Computed values

Task: estimate the DFT (r2SCAN) result for Hf6WBi2 in P-62m.
Answer: E_hull 64 meV per atom, cohesive energy of the solid 5.74 eV/atom, N(EF) 0.57 per eV per atom, unrenormalised electronic heat capacity coefficient 12.15 mJ/(mol K²), density 13.8 g cm⁻³ and energy of formation including the spin-orbit interaction -0.082 eV/atom

Q: What does r2SCAN+rVV10 give for Ac4CoBr5 in Immm?
A: The E_hull is 54 meV per atom, the cohesive energy of the solid is 4.33 eV/atom, the N(EF) is 0.27 per eV per atom, the unrenormalised electronic heat capacity coefficient is 6.4 mJ/(mol K²), the density is 6.58 g cm⁻³ and the energy of formation including the spin-orbit interaction is -1.543 eV/atom.

Q: What does DFT (r2SCAN) give for Ti4V2In5 in P2/m?
A: The E_hull is 71 meV per atom, the cohesive energy of the solid is 3.78 eV/atom, the N(EF) is 0.35 per eV per atom, the unrenormalised electronic heat capacity coefficient is 9.0 mJ/(mol K²) and the density is 6.95 g cm⁻³.

Task: estimate the DFT (r2SCAN) result for ScCu2Sn2 in I4/mmm.
Answer: E_hull 201 meV per atom, cohesive energy of the solid 3.83 eV/atom, N(EF) 0.27 per eV per atom, unrenormalised electronic heat capacity coefficient 3.15 mJ/(mol K²), density 7.02 g cm⁻³ and energy of formation including the spin-orbit interaction -0.164 eV/atom